Computed values

At the PBEsol level, Rh4NiAgZn6 [I4/mmm] shows a cell volume of 317.0 Å³ and a number of atoms in the cell of 24. At the PET-OMat-S (machine-learned potential) level, NiRhZn4 [No. 139] shows a cell volume of 196.1 Å³, a number of atoms in the cell of 12 and a volume per atom of 16.34 Å³. At the PBE level, B2 TlCa shows a cell volume of 59.52 Å³ and a number of formula units Z of 1. According to r²SCAN, La2SiO4Te [Pbcm] has a cell volume (Z = 4) of 539.8 Å³. According to PET-MAD-S 1.6 (machine-learned potential), Ru4PdSi5 [P4/mmm] has a cell volume of 127.0 Å³, a number of formula units Z of 1 and a volume per atom of 12.70 Å³. According to SevenNet-0 (machine-learned potential), NaNbO3 [R3c] has a cell volume (hexagonal axes, Z = 6) of 377.3 Å³ and a volume per atom of 12.58 Å³. According to MACE-MPA-0 (machine-learned potential), Ca2Al3InO8 [Pm] has a cell volume of 163.1 Å³, a number of formula units Z of 1 and a volume per atom of 11.65 Å³. According to r²SCAN+D3(BJ)-ATM, ordered CaMg0.5Zn1.5 [No. 166] has a cell volume (hexagonal axes, 18 atoms) of 378.7 Å³. At the rigid-ion Morse (force field) level, ordered Sr0.5Ca0.5O [No. 123] shows a cell volume of 61.35 Å³ and a number of atoms in the cell of 4. At the r²SCAN level, Ca5SrO6 [No. 12] shows a cell volume of 344.4 Å³ and a number of formula units Z of 2. At the PBE level, TeSe2 [No. 96] shows a cell volume of 386.1 Å³ and a number of formula units Z of 4. At the MACE-MPA-0 (machine-learned potential) level, Mo2Ta2HfC5 [No. 12] shows a cell volume of 223.6 Å³ and a number of atoms in the cell of 20. At the r²SCAN level, InW2O6 [Ima2] shows a cell volume of 552.2 Å³ and a number of formula units Z of 4. At the PET-OMat-S (machine-learned potential) level, NbNi6Cd [P4/mmm] shows a cell volume (Z = 1) of 101.0 Å³. At the HSE06 level, GaHf2O [No. 194] shows a cell volume of 122.4 Å³ and a number of atoms in the cell of 8. According to rev-vdW-DF2, K2BaSnI6 [R3] has a cell volume (hexagonal axes, 30 atoms) of 1467 Å³ and a volume per atom of 48.90 Å³.